At the evGW0 from r2SCAN level, rhombohedral InAl(BO3)2 (R-3) shows an evGW0 direct band gap of 7.48 eV.